We ran optB88-vdW on lanthanum rhodium oxide (Pnma, No. 62) and found that its volume of the unit cell (Z = 4) is 254.4 Å³ and its volume per atom is 12.72 Å³.
When CaOs2Si2 (I4/mmm, No. 139) is calculated with r²SCAN+rVV10, the conventional cell volume (10 atoms) is 168.2 Å³ and the volume per atom is 16.82 Å³.
We ran PET-MAD-S 1.6 (machine-learned potential) on VWO5 (I4mm) and found that its unit cell volume is 230.5 Å³, its number of atoms in the cell is 14 and its volume per atom is 16.46 Å³.
When Zr3VC2P2 (P-3m1, No. 164) is calculated with GGA-PBEsol, the unit-cell volume (16 atoms) is 226.3 Å³.
We ran PET-OMat-S (machine-learned potential) on AlB3Sb3As (Cm, No. 8) and found that its cell volume is 316.0 Å³ and its number of atoms in the cell is 16.
When Y4FeRuNi2 (I4/mmm, No. 139) is calculated with PET-OMat-S (machine-learned potential), the unit cell volume is 307.7 Å³ and the number of formula units Z is 2.
We ran r²SCAN+rVV10 on Zr2AlSb3 (P-4m2, No. 115) and found that its cell volume V is 134.8 Å³, its number of atoms in the cell is 6 and its volume per atom is 22.47 Å³.
We ran PET-OMat-S (machine-learned potential) on AgSr2LaSe4 (P2/m, No. 10) and found that its volume of the conventional unit cell (8 atoms) is 233.5 Å³ and its volume per atom is 29.19 Å³.
When K3NaSiCN4 (Cm, No. 8) is calculated with GGA-PBEsol, the unit-cell volume (20 atoms) is 370.5 Å³.
When C4H2ON3ClF6 (P-1, No. 2) is calculated with r²SCAN+D4, the volume of the conventional unit cell is 415.5 Å³ and the number of atoms in the cell is 34.
We ran PET-MAD-S 1.6 (machine-learned potential) on AgBiO2 (R-3m, No. 166) and found that its volume of the unit cell (hexagonal axes) is 184.0 Å³ and its number of formula units Z is 3.
When Cd2Zn4S5Se (R3m, No. 160) is calculated with LDA+U, the cell volume (hexagonal axes, Z = 3) is 729.9 Å³.
We ran HSE on Cd3IrAu2 (P4/mmm, No. 123) and found that its unit cell volume (Z = 1) is 108.2 Å³.
We ran r²SCAN on Al3GaSb2As2 (Amm2, No. 38) and found that its unit cell volume is 437.3 Å³ and its number of formula units Z is 2.
When half-Heusler VCoSn is calculated with DFT-LDA, the unit cell volume (12 atoms) is 182.8 Å³.
We ran r²SCAN+U on Sr5Ni2Fe2O11 (I4/mmm, No. 139) and found that its unit cell volume (40 atoms) is 526.8 Å³.